DFT results

GaAlB3N5 (No. 160), at 10 GPa / HSE06+BSE / ground-state direct-exciton binding energy: 0.510 eV / spectral position of the lowest-energy bright exciton: 4.163 eV / real part of the complex refractive index at 589 nm with excitonic effects: 2.175
Sc2Zr3Zn2 (No. 160) / r2SCAN / atomic volume: 21 Å^3/atom
film of tetragonal Ni2B(110) on tetragonal AgGaTe2(110) / r²SCAN+rVV10 with HSE06 band edges (remark: this method failed a lab check: a barrier's change between two metals on one substrate) / electron Schottky barrier: 0.436 eV / hole Schottky barrier: 0.622 eV
IrPtSn4 (P4/mmm), +0.8% biaxial strain in the (001) plane / r2SCAN / energy relative to the unstrained structure: 1.629 meV per atom / average in-plane normal stress (+ tensile, − compressive): 1.473 GPa